Simulation summary

Formula & Symmetry & Case & Theory & Remark & Acceptor ionization energy (0/-) [eV] & (0/-) thermodynamic transition level below the conduction band edge [eV] \\
\hline
ZnIn2Se2S2 & P1 & N on S's site, site 1a at 0.35 0.37 0.25 & HSE & - & 1.13 & 1.05 \\
C10H14Cu2I2N4Se2 & P2_1/c, No. 14 & V_H, Wyckoff position 4e at (0.42, 0.17, 0.08) & HSE & further charges may be stable & 2.07 & 1.48 \\